- MoSeTe in R3m: r2SCAN+rVV10 cell volume V (hexagonal axes, Z = 3) 207.5 Å³
- B2NP in Pmn21: PET-OMat-S (machine-learned potential) cell volume 69.31 Å³, number of formula units Z 2
- cuprite red copper oxide: revPBE volume of the conventional unit cell 81.42 Å³, number of atoms in the cell 6
- Mg2Hg2SeTe3 in P-4m2: DFT-LDA unit cell volume (8 atoms) 255.9 Å³
- hexagonal tantalum diboride: MS2 cell volume V 27.12 Å³, number of atoms in the cell 3, volume per atom 9.040 Å³
- HfPt₂S₂Se₄ in P-3m1: rev-vdW-DF2 unit-cell volume 195.6 Å³, number of formula units Z 1
- Sc₆Si₂C in Fm-3m: r²SCAN unit cell volume 672.2 Å³, number of formula units Z 4
- Hf₂SSeTe₂ in Imm2: HSE cell volume V 347.1 Å³, number of formula units Z 2
- zinc-blende GaP in F-43m: GGA-PBE cell volume (Z = 4) 170.4 Å³, volume per atom 21.30 Å³
- GeMo2O7 in P21/c: r2SCAN+rVV10 volume of the conventional unit cell 864.0 Å³, number of atoms in the cell 80
- Hf₃RhNi₂Al₃ in P-62m: GGA-PBEsol volume of the unit cell 142.0 Å³, number of formula units Z 1
- PdCu₄Ge in C2/m: r²SCAN volume of the unit cell 151.8 Å³, number of atoms in the cell 12